First-principles data

Ag₂GeS₂Te in Cmc2₁, +3% shear, axes [010] and [001] | r²SCAN | strain energy per atom: 0.971 meV per atom | τ: 0.411 GPa
AcCuOTe in P4/nmm | r2SCAN+D4 | average volume per atom: 21.5 Å^3/atom